Computed values

Crystal; Symmetry; System; Theory; Remark; Result
Rb₂H₂Te; C2/c, monoclinic; +1.6% biaxial strain parallel to (100), zero out-of-plane strain; r2SCAN; -; "softest optical mode frequency at q = 0 (negative if unstable) -81.53 cm-1; relative permittivity εr (electronic contribution, averaged over directions) 3.239; n∞ (orientational average) 1.800"
AuBSe₂; I4̄2d, tetragonal; -; WC; -; softest optical mode frequency at q = 0 (negative if unstable) -36.68 cm-1
AuCoSe₂; P6₃/mmc, hexagonal; same cell size and shape as AuCoS₂; HSE06; -; softest optical mode frequency at q = 0 (negative if unstable) -28.83 cm-1
Au₂NiGa; P4/mmm, tetragonal; same cell size and shape as Ir₂NiGa; PBEsol; -; softest optical mode frequency at q = 0 (negative if unstable) -49.54 cm-1
SnCl₂; C2/m, monoclinic; ε_biax = -1.2% in the (100) plane; rVV10; -; softest optical mode frequency at q = 0 (negative if unstable) 26.06 cm-1
Rb2HgBi; Cmcm; -; MACE-MPA-0 (machine-learned potential); doubtful: it relaxed to a cell whose proportions differ from the given one's by over 8%; softest optical mode frequency at q = 0 (negative if unstable) -25.47 cm-1
HfAuSn; F-43m; -; LDA; -; softest optical mode frequency at q = 0 (negative if unstable) 131.2 cm-1
MnPt5Sb; P4/mmm; -; MACE-MPA-0 (machine-learned potential); -; softest optical mode frequency at q = 0 (negative if unstable) 65.40 cm-1